We ran r2SCAN+DMFT at 600 K with no U on the anions, paramagnetic, from the conductivity under 0.5 eV on rhombohedral CaTaN2 (space group R-3m) and found that its DMFT plasma energy from the partial conductivity sum rule with a cutoff of 0.5 eV is 5.06 eV.